{"formula": "YAuP", "sg": "P-6m2", "xc": "SevenNet-0 (machine-learned potential)", "lowest optical phonon at the zone centre (negative if imaginary) [cm⁻¹]": 30.31}
{"formula": "AlBN2", "sg": "R3m, rhombohedral", "xc": "DFT-PBEsol", "lowest optical phonon at the zone centre (negative if imaginary) [cm⁻¹]": 301.0, "mean lattice thermal conductivity at 300 K [W/(m K)]": 31.37, "lattice thermal conductivity across the c axis at 300 K [W/(m K)]": 27.20, "mean lattice thermal conductivity at 300 K with a single isotope of each element [W/(m K)]": 31.75}
{"formula": "lanthanum manganese cobalt silicide (La2MnCoSi6)", "sg": "Amm2, orthorhombic", "case": "-0.75% biaxial strain parallel to (001)", "xc": "DFT (r2SCAN)", "lowest optical phonon at the zone centre (negative if imaginary) [cm⁻¹]": 104.0}
{"formula": "Lu6P3TeSe2", "sg": "C2/m", "xc": "PET-MAD-S 1.6 (machine-learned potential)", "lowest optical phonon at the zone centre (negative if imaginary) [cm⁻¹]": 69.10}
{"formula": "titanium gold hydride (Ti2AuH2)", "sg": "I4/mmm, tetragonal", "xc": "DFT-PBEsol", "lowest optical phonon at the zone centre (negative if imaginary) [cm⁻¹]": 136.6}
{"formula": "BiF12MgSb", "sg": "P1, triclinic", "case": "+1.5% biaxial strain parallel to (001)", "xc": "PET-OMat-S+D3(BJ) (machine-learned potential)", "lowest optical phonon at the zone centre (negative if imaginary) [cm⁻¹]": 64.82}
{"formula": "NbCo4Ga intermetallic", "sg": "F-43m, cubic", "xc": "DFT (r2SCAN)", "lowest optical phonon at the zone centre (negative if imaginary) [cm⁻¹]": -50.62}
{"formula": "AuPdIn2 intermetallic", "sg": "Pm, monoclinic", "xc": "DFT-PBEsol", "remark": "doubtful: it relaxed to a cell whose proportions differ from the given one's by over 8%", "lowest optical phonon at the zone centre (negative if imaginary) [cm⁻¹]": 56.32}
{"formula": "Ta10AgAu intermetallic", "sg": "C2/m, monoclinic", "xc": "MACE-MPA-0 (machine-learned potential)", "lowest optical phonon at the zone centre (negative if imaginary) [cm⁻¹]": -42.02}
{"formula": "tin silicide (Sn3Si7)", "sg": "I-4m2, tetragonal", "case": "constrained to the Ge3Si7 lattice", "xc": "DFT (r2SCAN)", "lowest optical phonon at the zone centre (negative if imaginary) [cm⁻¹]": -31.51}
{"formula": "Hg4Se4TeZn", "sg": "Imm2, orthorhombic", "xc": "DFT (r2SCAN)", "lowest optical phonon at the zone centre (negative if imaginary) [cm⁻¹]": 13.48}
{"formula": "CaGeO3 perovskite", "sg": "Pnma, orthorhombic", "case": "-2.25% biaxial strain parallel to (100)", "xc": "DFT (r2SCAN)", "lowest optical phonon at the zone centre (negative if imaginary) [cm⁻¹]": 155.3, "mean electronic relative permittivity": 4.001, "long-wavelength refractive index (mean over directions)": 2.000}